Calculated properties

| Formula | Symmetry | Case | Theory | Result |
|---|---|---|---|---|
| Cr2Co3Ir3 | Amm2 | - | DFT-r2SCAN | E_hull 89 meV atom⁻¹; crystal binding energy relative to isolated atoms 5.38 eV atom⁻¹; total density of states (TDOS) at EF 0.83 per eV per atom; Sommerfeld parameter γ from the bare DOS at EF 15.60 mJ/(mol K²); crystallographic density Dx 13.93 g cm⁻³; formation enthalpy with spin-orbit coupling -0.070 eV atom⁻¹ |
| (001) As4 Fe1 surface | C2/m, No. 12 | 13.9 Å thick | PBEsol+DMFT | Sommerfeld coefficient γ 5.340 mJ/(mol K²) |
| Al6 Cu6 Li1 | Immm, No. 71 | - | DFT-r2SCAN | E_hull 0.0 meV atom⁻¹; crystal binding energy relative to isolated atoms 3.82 eV atom⁻¹; total density of states (TDOS) at EF 0.33 per eV per atom; Sommerfeld parameter γ from the bare DOS at EF 10.0 mJ/(mol K²); crystallographic density Dx 5.11 g cm⁻³ |
| La2CuRhO6 | P21/m | - | r2SCAN+U | E_hull 1 meV atom⁻¹; total density of states (TDOS) at EF 0.19 per eV per atom; Sommerfeld parameter γ from the bare DOS at EF 4.5 mJ/(mol K²); crystallographic density Dx 7.24 g cm⁻³ |